Within r2SCAN, Y2Pd2In in Immm is found to have a hyperbolic bandwidth of 0.00 eV and an average interband contribution to Im(ε) in the 800–2500 nm range of 33.
hexagonal YNi3Al2 in P6/mmm, hexagonal was studied in r2SCAN, where its hyperbolic bandwidth equals 0.00 eV and its average interband contribution to Im(ε) in the 800–2500 nm range equals 31.
Within r2SCAN, tetragonal LaMgPt2Al in I-4m2, tetragonal is found to have a hyperbolic bandwidth of 0.00 eV and an average interband contribution to Im(ε) in the 800–2500 nm range of 44.
Ag4Zn8Al in Pmm2 was studied in r2SCAN, where its hyperbolic bandwidth equals 0.00 eV and its average interband contribution to Im(ε) in the 800–2500 nm range equals 55.
monoclinic BaIr2Sb2 in P21/m, monoclinic was studied in r2SCAN, where its hyperbolic bandwidth equals 0.00 eV and its average interband contribution to Im(ε) in the 800–2500 nm range equals 34.
Within r2SCAN, LaAgIn in P-62m is found to have a hyperbolic bandwidth of 0.00 eV and an average interband contribution to Im(ε) in the 800–2500 nm range of 37.
YAu4Ge2 in Cmmm was studied in r2SCAN, where its hyperbolic bandwidth equals 0.00 eV and its average interband contribution to Im(ε) in the 800–2500 nm range equals 31.
monoclinic AgZnGa in C2/m, monoclinic was studied in r2SCAN, where its hyperbolic bandwidth equals 0.00 eV and its average interband contribution to Im(ε) in the 800–2500 nm range equals 50.